HSE06 gives a-As38S36.1Ge20Se5.9 (remark: a learned potential made the glass) a calculated bandgap without tail states of 2.098 eV.
r²SCAN predicts that Hf2RhGe in P21/m has a mean atoms-in-molecules (AIM) basin volume for Hf of 14.5 Å^3, a mean atoms-in-molecules (AIM) basin volume for Rh of 22.8 Å^3 and a mean atoms-in-molecules (AIM) basin volume for Ge of 21.8 Å^3.
r²SCAN+rVV10 predicts that VW2Te2Se4 in P3m1 has a magnitude of m_s(V) with SOC of 1.04 Bohr magnetons and a net μ_spin (SOC) of 1.00 μB per formula unit.
r²SCAN+rVV10 predicts that C2H3Cl3GaN in Pnma has a principal EFG component V_zz at the Ga site of 4.93 ×10²¹ V/m², an asymmetry parameter η of the Ga EFG tensor of 0.03, an absolute value of eQV_zz/h at the gallium nucleus of 20.4 MHz, a highest Ga NQR frequency of 10.2 MHz, a principal EFG component V_zz at the N site of -2.81 ×10²¹ V/m² and an asymmetry parameter η of the N EFG tensor of 0.00.
r²SCAN+U predicts that GaCrSbO6 in P42nm (calculated at 600 K) has a lattice component of thermal conductivity (κ_l) of 7.4 W/mK, an isotopically pure κ_ph of 7.4 W/mK, a polycrystalline lattice thermal conductivity (100 nm grain size) of 5.6 W/mK, a phonon thermal diffusivity of 2.0 mm²/s, a constant-volume heat capacity of 3.66 MJ/(m³ K) and a heat-capacity-weighted anharmonic phonon linewidth as a percentage of frequency of 3.0.
Boltzmann equation in the hybrid HSE06 predicts that CuNbO3F in P-1 (temperature: 300) has a HSE06 average phonon linewidth-to-frequency ratio at room temperature of 2.2 % and an off-diagonal share of the phonon thermal conductivity at room temperature calculated with HSE06 of 7.30 %.
r²SCAN+rVV10 gives Nb2OS2 in I4/mmm a modulus of rigidity of 50 GPa and an E of 121 GPa.
r²SCAN gives Sc2MgHfRh4 in R-3m a 450 nm reflectance of 33 %, a 550 nm reflectance of 44 %, a 633 nm reflectance of 56 % and a 650 nm reflectance of 57 %.
r²SCAN + SOC predicts that hole carriers in tetragonal TlS in I4/mcm (remark: The undoped crystal's own electrons and holes change the coefficient by 10 μV/K or more up to 10¹⁸ per cm³ at 600 K and up to 10¹⁹ at 900 K, and the second set's often at heavier doping and lower temperature too. Those values, of which some even have their sign reversed, hang on the gap, and on giving electrons and holes the same relaxation time. r2SCAN usually makes a gap too narrow. HSE06 gives these bands a gap of 1.04 eV) has a S (300 K, doping 1e+18 cm⁻³) of 419 uV/K, a S (300 K, doping 1e+19 cm⁻³) of 227 uV/K and a S (300 K, doping 1e+20 cm⁻³) of 76 uV/K.
r²SCAN+rVV10 gives LiTl2AgTe2 in Ibam a principal EFG component V_zz at the Li site of -0.014 ×10²¹ V/m², an asymmetry parameter η of the Li EFG tensor of 0.22, an absolute value of eQV_zz/h at the lithium nucleus of 0.013 MHz, a highest Li NQR frequency of 0.007 MHz, a principal EFG component V_zz at the Tl site of 3.37 ×10²¹ V/m² and an asymmetry parameter η of the Tl EFG tensor of 0.08.
r²SCAN predicts that V2AlC MAX phase has a density of 4.95 g/cm^3, a decomposition energy ΔE_d (compound minus competing phases) of -43 meV per atom, a cohesive energy of 5.73 eV/atom and a N(E_F) of 0.59 per eV per atom. When it is measured, the density is 4.81 g/cm³ (polycrystal).
PBEsol gives the neutral tungsten vacancy (next to 2 Ge and 8 Si) in W2Mo2GeSi7 in Cm (relative to the pure elements, supercell of 36 atoms) a ΔE_f of 2.9 eV.
r²SCAN gives InSbS4 in I-4 a modulus of rigidity of 8 GPa and an E of 20 GPa.
PET-OMat-S (machine-learned potential) gives Lu3TeS2 in P-3m1 a mean atomic volume of 22 Å3/atom.
r²SCAN gives MgGeAs2 in I-42d (at 3 GPa) a lowest ω_opt(Γ) (< 0 if imaginary) of 69.92 cm-1.
HSE06 gives Y2CuB4O10 in P21/c a calculated electronic band gap of 3.8 eV.